{"compound": "Sn2Au3Ni6Pd", "space_group": "No. 164", "method": "r²SCAN", "formation energy [eV/atom]": -0.03}
{"compound": "Nb2B2C", "space_group": "No. 166", "method": "PBEsol with the coupling to phonons", "Sommerfeld constant γ [mJ/(mol K²)]": 7.64}
{"compound": "Rh5TlS8", "space_group": "No. 2", "system": "temperature: 600, bands: hse06, carriers: holes, doping: 19", "method": "phonons at Γ and the response to a field (r2SCAN)", "static dielectric constant used in AMSET": 27.8, "effective polar phonon frequency in energy units [meV]": 8}
{"compound": "C14H14Cl2N4Zn", "space_group": "No. 4", "method": "r2SCAN+rVV10", "electric field gradient Vzz at Zn [×10²¹ V/m²]": -0.66, "quadrupole asymmetry parameter for zinc": 0.86, "Zn quadrupolar coupling constant CQ (absolute value) [MHz]": 1.94, "highest Zn NQR frequency [MHz]": 0.524}
{"compound": "Mn3CaCs4Cl12", "space_group": "No. 229", "method": "r2SCAN+U+rVV10", "convex hull distance ΔE_hull [meV/atom]": 4, "volumetric mass density [g/cc]": 3.51}
{"compound": "CuYTe2", "space_group": "No. 156", "system": "Sb_Te, 1c position, (x, y, z) = (2/3, 1/3, 0.28)", "method": "r2SCAN+rVV10 with HSE06 band edges", "charge-state transition level (-/0) referenced to the VBM [eV]": 0.02, "charge-state transition level (-/0) under the CBM [eV]": 1.10}
{"compound": "PtMgY", "space_group": "No. 189", "method": "r²SCAN", "net spin moment [μB per atom]": 0.00}
{"compound": "Na2BaFeV2O8", "space_group": "C2/m", "method": "r2SCAN+U", "Curie-Weiss temperature θCW [K]": 4.5}